AmSrO4 in Pbcm by r²SCAN shifted to the HSE06 gap -> refractive index n (λ → ∞) 2.32, ε∞ 5.38, refractive index at a wavelength of 589 nm 2.75, birefringence Δn at long wavelengths 0.111, birefringence at 589 nm 0.620, photon energy hν at the 1 per micron onset of direct absorption 1.86 eV
CrZnKCl6 in P-31c by r²SCAN+U+rVV10 shifted to the HSE06 gap -> refractive index n (λ → ∞) 1.77, ε∞ 3.13, refractive index at a wavelength of 589 nm 1.81, birefringence Δn at long wavelengths 0.033, birefringence at 589 nm 0.039, Abbe's number 28
manganese tetrathiomolybdate (MnMoS4) in Cmm2 by r²SCAN+rVV10 shifted to the HSE06 gap -> refractive index n (λ → ∞) 3.76, ε∞ 14.2, refractive index at a wavelength of 589 nm 4.11, birefringence Δn at long wavelengths 0.953, birefringence at 589 nm 1.308, photon energy hν at the 1 per micron onset of direct absorption 1.04 eV
CsAs4O6I in P6/mmm by r²SCAN+rVV10 shifted to the HSE06 gap -> refractive index n (λ → ∞) 2.03, ε∞ 4.13, refractive index at a wavelength of 589 nm 2.10, birefringence Δn at long wavelengths 0.150, birefringence at 589 nm 0.174, Abbe's number 20
Ti3Rb2O7 in P21/m by r²SCAN shifted to the HSE06 gap -> refractive index n (λ → ∞) 2.01, ε∞ 4.03, refractive index at a wavelength of 589 nm 2.06, birefringence Δn at long wavelengths 0.081, birefringence at 589 nm 0.084, Abbe's number 26
Ca2VO4 in Pbam by r²SCAN+U shifted to the HSE06 gap -> refractive index n (λ → ∞) 2.04, ε∞ 4.15, refractive index at a wavelength of 589 nm 2.09, birefringence Δn at long wavelengths 0.102, birefringence at 589 nm 0.114, Abbe's number 26
BiYGeO5 in Pbca by r²SCAN shifted to the HSE06 gap + spin-orbit coupling -> refractive index n (λ → ∞) 2.02, ε∞ 4.09, refractive index at a wavelength of 589 nm 2.07, birefringence Δn at long wavelengths 0.018, birefringence at 589 nm 0.021, Abbe's number 28
HfMnF6 in R-3 by r²SCAN+U shifted to the HSE06 gap -> refractive index n (λ → ∞) 1.45, ε∞ 2.10, refractive index at a wavelength of 589 nm 1.46, birefringence Δn at long wavelengths 0.002, birefringence at 589 nm 0.002, Abbe's number 74
C14H14N4S4 in C2/c by r²SCAN+rVV10 shifted to the HSE06 gap -> refractive index n (λ → ∞) 1.86, ε∞ 3.46, refractive index at a wavelength of 589 nm 1.91, birefringence Δn at long wavelengths 0.202, birefringence at 589 nm 0.233, Abbe's number 22
AgBSe2 in P-1 by r²SCAN+rVV10 shifted to the HSE06 gap -> refractive index n (λ → ∞) 2.48, ε∞ 6.14, refractive index at a wavelength of 589 nm 2.79, birefringence Δn at long wavelengths 0.278, birefringence at 589 nm 0.638, photon energy hν at the 1 per micron onset of direct absorption 1.72 eV
OsAgCl5 in C2/c by r²SCAN+rVV10 shifted to the HSE06 gap -> refractive index n (λ → ∞) 2.37, ε∞ 5.60, refractive index at a wavelength of 589 nm 2.55, birefringence Δn at long wavelengths 0.123, birefringence at 589 nm 0.546, photon energy hν at the 1 per micron onset of direct absorption 1.80 eV
Tl4USe5 in I4/m by r²SCAN+rVV10 shifted to the HSE06 gap -> refractive index n (λ → ∞) 3.21, ε∞ 10.3, refractive index at a wavelength of 589 nm 3.82, birefringence Δn at long wavelengths 0.002, birefringence at 589 nm 0.114, photon energy hν at the 1 per micron onset of direct absorption 1.60 eV
C10H12FeN6O2PdS4 in P-1 by r²SCAN+rVV10 shifted to the HSE06 gap -> refractive index n (λ → ∞) 2.23, ε∞ 4.96, refractive index at a wavelength of 589 nm 0.92, birefringence Δn at long wavelengths 0.790, birefringence at 589 nm 1.728, photon energy hν at the 1 per micron onset of direct absorption 1.39 eV
PaFrAs2 in R-3m by r²SCAN+rVV10 shifted to the HSE06 gap -> refractive index n (λ → ∞) 3.06, ε∞ 9.39, refractive index at a wavelength of 589 nm 4.99, birefringence Δn at long wavelengths 0.534, birefringence at 589 nm 2.243, photon energy hν at the 1 per micron onset of direct absorption 1.88 eV
NaTi4O8 in P-1 by r²SCAN+U shifted to the HSE06 gap -> refractive index n (λ → ∞) 2.52, ε∞ 6.34, refractive index at a wavelength of 589 nm 1.99, birefringence Δn at long wavelengths 0.302, birefringence at 589 nm 0.405, photon energy hν at the 1 per micron onset of direct absorption 1.07 eV
NpScCsSe5 in Cmcm by r²SCAN+rVV10 shifted to the HSE06 gap -> refractive index n (λ → ∞) 2.61, ε∞ 6.80, refractive index at a wavelength of 589 nm 2.96, birefringence Δn at long wavelengths 0.225, birefringence at 589 nm 0.357, photon energy hν at the 1 per micron onset of direct absorption 1.54 eV
RbNbO5AsCl in P4/nmm by r²SCAN shifted to the HSE06 gap -> refractive index n (λ → ∞) 1.73, ε∞ 3.00, refractive index at a wavelength of 589 nm 1.76, birefringence Δn at long wavelengths 0.104, birefringence at 589 nm 0.110, Abbe's number 35
UDyPb2S6 in R3 by r²SCAN+rVV10 shifted to the HSE06 gap -> refractive index n (λ → ∞) 2.70, ε∞ 7.26, refractive index at a wavelength of 589 nm 2.98, birefringence Δn at long wavelengths 0.095, birefringence at 589 nm 0.138, photon energy hν at the 1 per micron onset of direct absorption 2.48 eV
ZrP2Se6 in P42/m by r²SCAN+rVV10 shifted to the HSE06 gap -> refractive index n (λ → ∞) 2.79, ε∞ 7.81, refractive index at a wavelength of 589 nm 3.29, birefringence Δn at long wavelengths 0.359, birefringence at 589 nm 0.479, photon energy hν at the 1 per micron onset of direct absorption 1.94 eV
CrVO4-type InPO4 in Cmcm by r²SCAN shifted to the HSE06 gap -> refractive index n (λ → ∞) 1.71, ε∞ 2.91, refractive index at a wavelength of 589 nm 1.72, birefringence Δn at long wavelengths 0.047, birefringence at 589 nm 0.048, Abbe's number 63; vs observed: refractive index = 1.618 (orthorhombic, middle principal value)
bismuth sulfate (Bi2(SO4)3) in P21/c by r²SCAN shifted to the HSE06 gap + spin-orbit coupling -> refractive index n (λ → ∞) 1.80, ε∞ 3.24, refractive index at a wavelength of 589 nm 1.84, birefringence Δn at long wavelengths 0.020, birefringence at 589 nm 0.024, Abbe's number 28
C15H16F3NO4 in P-1 by r²SCAN+rVV10 shifted to the HSE06 gap -> refractive index n (λ → ∞) 1.71, ε∞ 2.94, refractive index at a wavelength of 589 nm 1.78, birefringence Δn at long wavelengths 0.430, birefringence at 589 nm 0.539, Abbe's number 13
Rb3Li2VF9 in C2/m by r²SCAN+U shifted to the HSE06 gap -> refractive index n (λ → ∞) 1.49, ε∞ 2.22, refractive index at a wavelength of 589 nm 1.50, birefringence Δn at long wavelengths 0.012, birefringence at 589 nm 0.013, Abbe's number 58
AuSr2O2Cl in R-3m by r²SCAN shifted to the HSE06 gap -> refractive index n (λ → ∞) 1.90, ε∞ 3.60, refractive index at a wavelength of 589 nm 1.95, birefringence Δn at long wavelengths 0.005, birefringence at 589 nm 0.002, Abbe's number 23